| Crystal | Symmetry | System | Theory | Remark | Result |
|---|---|---|---|---|---|
| Y4AuPTe2 | P2/m | - | r2SCAN+rVV10 | - | nearest-neighbour Y–P distance 2.83 angstrom; nearest-neighbour Y–Au distance 2.89 angstrom; nearest-neighbour Y–Te distance 3.08 angstrom |
| MgGaAlF6 | P312 | - | r2SCAN meta-GGA | - | ΔEf -3.31 eV atom⁻¹ |
| Au8Zn2Sb | C2/m | - | r2SCAN meta-GGA | - | ρλ figure of merit along the worst transport axis 15.3 ×10⁻¹⁶ Ω m² |
| InAl3P2SbAs | Cm | under biaxial strain of -1% in the (100) plane | r2SCAN meta-GGA | - | atomic volume 24.0 A^3/atom |
| Ru2GeSi | P4/mmm | - | r2SCAN meta-GGA | - | volume-specific absorption cross-section σ_abs/V of a small sphere in H₂O (400–700 nm) 11 μm²/μm³; volume-specific absorption cross-section σ_abs/V of a small sphere in H₂O (700–1350 nm) 8.2 μm²/μm³ |
| AlN | - | Fe at an interstitial site (Fe_i) | DD-RSH-CAM | - | zero-phonon line for hole capture in charge state 0 5.55 eV; reorganization energy for hole capture by the q = 0 defect 1.28 eV; mean phonon energy Eph for capture of a hole by the 0 charge state 75 meV; HR factor S, lower limit (h⁺ capture, charge state 0) 17.0; classical nonradiative hole-trapping barrier (defect charge 0 before capture) 3.58 eV; PL peak position for radiative hole capture by the 0 charge state 4.28 eV |
| LaLuFe2O6 | R32 | - | PBEsol+DMFT | - | largest long-lived d-shell local moment in the paramagnetic state 4.643 μB; maximum equal-time d-shell moment 4.675 μB |
| rhombohedral Cs2O(0001) on a trigonal ThCu2P2(0001) substrate | - | - | r2SCAN+rVV10 with HSE06 band edges | - | valence band discontinuity ΔEv (positive if higher in Cs2O) 0.14 eV; conduction band discontinuity ΔEc (positive if higher in Cs2O) 2.06 eV |
| Ca2Ta2O7 | C2/m | Ta-site Ti (TiTa) | r2SCAN with HSE06 band edges | further charges may be stable | 300 K emission peak width (FWHM) for capture of a CBM electron by the 0 charge state 0.66 eV |
| La2Ag2In | Cmmm | - | r2SCAN meta-GGA | - | imaginary part of the interband dielectric function at 0.5 eV 81; imaginary part of the interband dielectric function at 0.75 eV 60; imaginary part of the interband dielectric function at 1 eV 33; imaginary part of the interband dielectric function at 1.25 eV 19; imaginary part of the interband dielectric function at 1.5 eV 17; imaginary part of the interband dielectric function at 2 eV 17 |
| Sr2Ti7O16 | R-3 | for T = 300 K | r2SCAN meta-GGA | - | lattice heat conductivity 2.4 W/m·K; isotopically pure lattice thermal conductivity 2.4 W/m·K; κph with boundary scattering for 100 nm grains 2.3 W/m·K; thermal diffusivity due to phonons 0.81 mm²/s; constant-volume heat capacity 2.90 MJ/(m³ K); heat-capacity-weighted anharmonic phonon linewidth as a percentage of frequency 6.0 |
| CuS6Br2 | P-1 | - | r2SCAN+rVV10 | - | intralayer electron effective mass 12 m0; density-of-states mass of conduction electrons 9.9 m0; 300 K effective density of conduction-band states NC 7.8e+20 cm^-3; energy separation to the next conduction band of the same spin 1.50 eV; hole eff. mass 3.6 m0; hole mass mh along the layers 2.9 m0 |